With r2SCAN meta-GGA, we obtain for La₂Ni₉Al₁₆ in Immm an ε_2^inter(0.5 eV) of 68, an ε_2^inter(0.75 eV) of 48, an ε_2^inter(1 eV) of 32, an ε_2^inter(1.25 eV) of 24, an ε_2^inter(1.5 eV) of 21 and an ε_2^inter(2 eV) of 18.